orthorhombic BrNO₂Rb₂ [Pmc2₁, #26] by HSE06+D3 → total spin moment 0.00 μB per formula unit
Li5AgBi2 [P-4m2] by PBE → total magnetic moment per formula unit 0.00 μB
hexagonal bismuth telluride (Bi₂Te₃) [P6₃/mmc, #194] by vdW-DF-cx → magnetic moment 0.00 μB per formula unit
SrNi3O6 [P-31m] by r²SCAN+rVV10 → total spin moment 0.00 μB per formula unit
trigonal PdTe₈Ti₄ [P3m1, #156] by r2SCAN → total magnetic moment 0.00 μB per formula unit
triclinic calcium manganese pyrophosphate (CaMnP₂O₇) [P1̄, #2] by r²SCAN+U → net moment 0.00 μB/formula unit
tetragonal AsLaTi [P4/nmm, #129] by r2SCAN → magnetic moment 0.00 μB per formula unit
triclinic Bi₈Ge₇TcTe₂₀ [P1, #1] by r²SCAN+rVV10 → magnetic moment per formula unit 0.00 μB